CdIn2GeAs4 (I-4, #82), (102) facet
functional: RPBE
remark: relaxed again to a volume 9% larger than its try's
ΔE_H (RPBE): 0.24 eV

SrNi3B (Imma, #74), (011) facet
functional: RPBE
ΔE_H (RPBE): -0.60 eV

Fe5B2 (Cmmm, #65), (111) facet
functional: RPBE
ΔE_H (RPBE): -0.58 eV
CH3 adsorption energy (RPBE): 0.57 eV
DFT-RPBE adsorption energy of atomic hydrogen minus that of CH3: -1.15 eV

Pd4Cu3Si (I4/mmm), (100) surface
functional: RPBE
ΔE_H (RPBE): -0.16 eV
OH adsorption energy (RPBE): -0.07 eV
DFT-RPBE adsorption energy of atomic hydrogen minus that of OH: -0.09 eV

Hf6CO2 (P-31m, #162), (0001) facet
functional: RPBE
ΔE_H (RPBE): -0.79 eV